Calculated properties

intermetallic LiMn₂Pd₃ (P2/m, #10) by r2SCAN meta-GGA → cell volume V 86.28 Å³, number of atoms in the cell 6
Mg4CdZnO6 (P-3m1) by SevenNet-0 (machine-learned potential) → cell volume (12 atoms) 124.6 Å³
magnesium zirconium oxide Mg₂ZrO₄ (Pbam, #55) by DFT (PBEsol) → volume of the conventional unit cell (14 atoms) 159.8 Å³, volume per atom 11.41 Å³
Sc₂SbS (Pmmn, #59) by r2SCAN meta-GGA → unit cell volume (Z = 2) 175.3 Å³, volume per atom 21.91 Å³
lead zinc telluride Pb₅ZnTe₆ (C2/m, #12) by r2SCAN meta-GGA → unit cell volume (24 atoms) 793.8 Å³
Cu₇S₃Cl₄ (P3m1, #156) by r2SCAN meta-GGA → unit cell volume 262.1 Å³, number of atoms in the cell 14
LaCu2BiO2Se2 (P4mm) by DFT (PBEsol) → unit-cell volume 137.1 Å³, number of formula units Z 1
Mo2Ru3 (I4/mmm) by DFT (PBEsol) → unit cell volume (10 atoms) 145.3 Å³
AuAgO₈I₂ (R3m, #160) by MACE-MPA-0+D3(BJ) (machine-learned potential) → unit cell volume (hexagonal axes, 36 atoms) 1175 Å³
Nb₃CN₂ (Amm2, #38) by DFT (PBEsol) → unit cell volume 137.9 Å³, number of formula units Z 2
In4NP3 (R3m) by MACE-MPA-0+D3(BJ) (machine-learned potential) → volume of the conventional unit cell (hexagonal axes) 554.9 Å³, number of formula units Z 3
Zr3TiSb4 (P-3m1) by DFT (PBEsol) → unit-cell volume (16 atoms) 373.5 Å³, volume per atom 23.34 Å³
LiAgF4 (P21/c) by DFT (PBEsol) → unit cell volume 321.6 Å³, number of atoms in the cell 24, volume per atom 13.40 Å³
zirconium tantalum tungsten carbide ZrTaW₂C₄ (P2₁/m, #11) by DFT (PBEsol) → volume of the conventional unit cell 175.4 Å³, number of formula units Z 2
zirconium molybdenum silicide Zr₂MoSi₂ (P4/mbm, #127) by r2SCAN meta-GGA → unit cell volume (Z = 2) 171.2 Å³, volume per atom 17.12 Å³
Sn₈Ge₄PbSi₃ (Pm, #6) by DFT (PBEsol) → conventional cell volume (Z = 1) 464.1 Å³
LuTeCl (Cmcm, #63) by HSE06+D3 → unit-cell volume (Z = 4) 347.3 Å³, volume per atom 28.94 Å³
LiAlS2 (I-42d) by r2SCAN meta-GGA → unit cell volume 316.8 Å³, number of formula units Z 4
intermetallic Co₂AgCu (Cm, #8) by DFT (PBEsol) → volume of the conventional unit cell 98.60 Å³, number of atoms in the cell 8, volume per atom 12.32 Å³
rhombohedral LaAlO3 (R-3c) by DFT (PBEsol) → cell volume V (hexagonal axes) 323.7 Å³, number of atoms in the cell 30
CaCdSn2As4 (I-4) by r2SCAN+rVV10 → unit cell volume (Z = 2) 475.5 Å³
Fe3RhPt2 (P3m1) by HISS → cell volume 84.90 Å³, number of atoms in the cell 6
magnesium bismuth nitride Mg₃BiN (P6₃/mmc, #194) by r2SCAN meta-GGA → unit cell volume 354.4 Å³, number of formula units Z 4
In₃Ga₃Se₂STe₃ (P1, #1) by DFT-LDA (remark: doubtful: it relaxed to a cell whose proportions differ from the given one's by over 8%) → conventional cell volume (Z = 1) 318.6 Å³